First-principles data

* ZnAgTi2 in P4/mmm: r2SCAN titanium electric field gradient (Vzz) 2.04 ×10²¹ V/m², EFG asymmetry parameter η at the Ti site 0.00, Ti quadrupolar coupling magnitude 12.2 MHz, highest pure quadrupole resonance frequency of titanium 2.61 MHz, silver electric field gradient (Vzz) -6.31 ×10²¹ V/m², EFG asymmetry parameter η at the Ag site 0.00
* Ba3Cu4Ga2 in C2/m: r2SCAN gallium electric field gradient (Vzz) 5.49 ×10²¹ V/m², EFG asymmetry parameter η at the Ga site 0.53, Ga quadrupolar coupling magnitude 22.7 MHz, highest pure quadrupole resonance frequency of gallium 11.9 MHz
* SmKF4 in Pnma: r2SCAN potassium electric field gradient (Vzz) 1.53 ×10²¹ V/m², EFG asymmetry parameter η at the K site 0.95, K quadrupolar coupling magnitude 2.23 MHz, highest pure quadrupole resonance frequency of potassium 1.27 MHz
* MnNdGe in P4/nmm: r2SCAN manganese electric field gradient (Vzz) 0.10 ×10²¹ V/m², EFG asymmetry parameter η at the Mn site 0.00, Mn quadrupolar coupling magnitude 0.762 MHz, highest pure quadrupole resonance frequency of manganese 0.229 MHz, germanium electric field gradient (Vzz) 1.91 ×10²¹ V/m², EFG asymmetry parameter η at the Ge site 0.00
* ZnNa6Te4 in P6_3mc: r2SCAN+rVV10 zinc electric field gradient (Vzz) 0.11 ×10²¹ V/m², EFG asymmetry parameter η at the Zn site 0.00, Zn quadrupolar coupling magnitude 0.323 MHz, highest pure quadrupole resonance frequency of zinc 0.097 MHz
* InZnCuNb in Pmmm: r2SCAN niobium electric field gradient (Vzz) -3.40 ×10²¹ V/m², EFG asymmetry parameter η at the Nb site 0.24, Nb quadrupolar coupling magnitude 26.3 MHz, highest pure quadrupole resonance frequency of niobium 4.36 MHz, copper electric field gradient (Vzz) 4.08 ×10²¹ V/m², EFG asymmetry parameter η at the Cu site 0.21
* CuTa4S8 in P-1: r2SCAN+rVV10 copper electric field gradient (Vzz) -2.55 ×10²¹ V/m², EFG asymmetry parameter η at the Cu site 0.21, Cu quadrupolar coupling magnitude 13.6 MHz, highest pure quadrupole resonance frequency of copper 6.84 MHz
* OsSr3N3 in P6_3/m: r2SCAN strontium electric field gradient (Vzz) 6.99 ×10²¹ V/m², EFG asymmetry parameter η at the Sr site 0.03, Sr quadrupolar coupling magnitude 51.6 MHz, highest pure quadrupole resonance frequency of strontium 8.59 MHz, nitrogen electric field gradient (Vzz) -0.87 ×10²¹ V/m²
* La2AlCrO6 in C2/m: r2SCAN+U lanthanum electric field gradient (Vzz) -6.81 ×10²¹ V/m², EFG asymmetry parameter η at the La site 0.70, La quadrupolar coupling magnitude 33.9 MHz, highest pure quadrupole resonance frequency of lanthanum 6.89 MHz, aluminum electric field gradient (Vzz) 0.09 ×10²¹ V/m², EFG asymmetry parameter η at the Al site 0.80
* GdVO4 in I41/amd: r2SCAN gadolinium electric field gradient (Vzz) 5.99 ×10²¹ V/m², EFG asymmetry parameter η at the Gd site 0.00, Gd quadrupolar coupling magnitude 184 MHz, highest pure quadrupole resonance frequency of gadolinium 92.0 MHz, vanadium electric field gradient (Vzz) -4.09 ×10²¹ V/m², EFG asymmetry parameter η at the V site 0.00
* VRhO4 in Cmmm: r2SCAN rhodium electric field gradient (Vzz) -7.87 ×10²¹ V/m², EFG asymmetry parameter η at the Rh site 0.65, vanadium electric field gradient (Vzz) -4.24 ×10²¹ V/m², EFG asymmetry parameter η at the V site 0.25, V quadrupolar coupling magnitude 5.33 MHz, highest pure quadrupole resonance frequency of vanadium 1.14 MHz
* SnPtY in Pnma: r2SCAN yttrium electric field gradient (Vzz) 1.08 ×10²¹ V/m², tin electric field gradient (Vzz) 11.1 ×10²¹ V/m², EFG asymmetry parameter η at the Sn site 0.01
* Ag2SrF11 in I4/mcm: r2SCAN silver electric field gradient (Vzz) -8.14 ×10²¹ V/m², EFG asymmetry parameter η at the Ag site 0.07, strontium electric field gradient (Vzz) 2.87 ×10²¹ V/m², EFG asymmetry parameter η at the Sr site 0.00, Sr quadrupolar coupling magnitude 21.1 MHz, highest pure quadrupole resonance frequency of strontium 3.52 MHz
* Pd2HgLiF8 in C2/m: r2SCAN lithium electric field gradient (Vzz) -0.054 ×10²¹ V/m², Li quadrupolar coupling magnitude 0.052 MHz, highest pure quadrupole resonance frequency of lithium 0.027 MHz
* LaPTe in Pnma: r2SCAN+rVV10 phosphorus electric field gradient (Vzz) -12.6 ×10²¹ V/m², EFG asymmetry parameter η at the P site 0.61
* In2Ag3Ca in C2/m: r2SCAN calcium electric field gradient (Vzz) 0.96 ×10²¹ V/m², EFG asymmetry parameter η at the Ca site 0.09, Ca quadrupolar coupling magnitude 0.946 MHz, highest pure quadrupole resonance frequency of calcium 0.203 MHz
* Cu2V3P6TeO24 in P1: r2SCAN+U tellurium electric field gradient (Vzz) -31.0 ×10²¹ V/m², EFG asymmetry parameter η at the Te site 0.04
* Tl2ZrI5Cl in I4mm: r2SCAN+rVV10 chlorine electric field gradient (Vzz) 3.02 ×10²¹ V/m², EFG asymmetry parameter η at the Cl site 0.00, Cl quadrupolar coupling magnitude 5.97 MHz, highest pure quadrupole resonance frequency of chlorine 2.99 MHz
* VTiCa2O6 in P2_1/c: r2SCAN+U calcium electric field gradient (Vzz) -2.11 ×10²¹ V/m², EFG asymmetry parameter η at the Ca site 0.43, Ca quadrupolar coupling magnitude 2.08 MHz, highest pure quadrupole resonance frequency of calcium 0.437 MHz, titanium electric field gradient (Vzz) 3.91 ×10²¹ V/m², EFG asymmetry parameter η at the Ti site 0.13
* Fe2MnSc2 in Pmmn: r2SCAN scandium electric field gradient (Vzz) -2.97 ×10²¹ V/m², EFG asymmetry parameter η at the Sc site 0.22, Sc quadrupolar coupling magnitude 15.8 MHz, highest pure quadrupole resonance frequency of scandium 3.36 MHz, manganese electric field gradient (Vzz) 4.39 ×10²¹ V/m², EFG asymmetry parameter η at the Mn site 0.52
* C22H32CoN2O10 in P1: r2SCAN+rVV10 cobalt electric field gradient (Vzz) -13.7 ×10²¹ V/m², EFG asymmetry parameter η at the Co site 0.70, Co quadrupolar coupling magnitude 139 MHz, highest pure quadrupole resonance frequency of cobalt 28.2 MHz
* SnMnO3 in R-3c: r2SCAN+U manganese electric field gradient (Vzz) 11.7 ×10²¹ V/m², EFG asymmetry parameter η at the Mn site 0.00, Mn quadrupolar coupling magnitude 93.3 MHz, highest pure quadrupole resonance frequency of manganese 28.0 MHz, tin electric field gradient (Vzz) 0.82 ×10²¹ V/m², EFG asymmetry parameter η at the Sn site 0.00
* LaBa2F7 in Cm: r2SCAN lanthanum electric field gradient (Vzz) 4.49 ×10²¹ V/m², EFG asymmetry parameter η at the La site 0.43, La quadrupolar coupling magnitude 22.4 MHz, highest pure quadrupole resonance frequency of lanthanum 4.71 MHz
* CaLaMnRuO6 in Pc: r2SCAN+U ruthenium electric field gradient (Vzz) 1.56 ×10²¹ V/m², EFG asymmetry parameter η at the Ru site 0.37, Ru quadrupolar coupling magnitude 17.3 MHz, highest pure quadrupole resonance frequency of ruthenium 5.07 MHz
* IrRuCo2 in I-4m2: r2SCAN ruthenium electric field gradient (Vzz) -0.61 ×10²¹ V/m², EFG asymmetry parameter η at the Ru site 0.00
* HfPd8 in I4/mmm: r2SCAN hafnium electric field gradient (Vzz) -0.86 ×10²¹ V/m², EFG asymmetry parameter η at the Hf site 0.00, Hf quadrupolar coupling magnitude 70.1 MHz, highest pure quadrupole resonance frequency of hafnium 15.0 MHz
* Pb3Au2Ca3 in P-62m: r2SCAN calcium electric field gradient (Vzz) 1.38 ×10²¹ V/m², EFG asymmetry parameter η at the Ca site 0.21, Ca quadrupolar coupling magnitude 1.36 MHz, highest pure quadrupole resonance frequency of calcium 0.290 MHz, lead electric field gradient (Vzz) -25.8 ×10²¹ V/m²
* Rh5CaSb2 in Immm: r2SCAN calcium electric field gradient (Vzz) 1.73 ×10²¹ V/m², EFG asymmetry parameter η at the Ca site 0.03, Ca quadrupolar coupling magnitude 1.71 MHz, highest pure quadrupole resonance frequency of calcium 0.366 MHz, antimony electric field gradient (Vzz) 12.5 ×10²¹ V/m², EFG asymmetry parameter η at the Sb site 0.65
* CoPt2Zn in Pmmm: r2SCAN cobalt electric field gradient (Vzz) -4.49 ×10²¹ V/m², Co quadrupolar coupling magnitude 45.6 MHz, highest pure quadrupole resonance frequency of cobalt 9.23 MHz, zinc electric field gradient (Vzz) -2.10 ×10²¹ V/m², EFG asymmetry parameter η at the Zn site 0.44
* Mg(NH3)(H5BN)2 in P21/c: r2SCAN+rVV10 magnesium electric field gradient (Vzz) -1.40 ×10²¹ V/m², EFG asymmetry parameter η at the Mg site 0.94, Mg quadrupolar coupling magnitude 6.76 MHz, highest pure quadrupole resonance frequency of magnesium 1.81 MHz
* TiCuKSeS2 in P2_1/m: r2SCAN selenium electric field gradient (Vzz) 9.66 ×10²¹ V/m², EFG asymmetry parameter η at the Se site 0.86
* Bi2Pt2Pd7 in Imm2: r2SCAN bismuth electric field gradient (Vzz) -12.0 ×10²¹ V/m², EFG asymmetry parameter η at the Bi site 0.49, Bi quadrupolar coupling magnitude 122 MHz, highest pure quadrupole resonance frequency of bismuth 19.9 MHz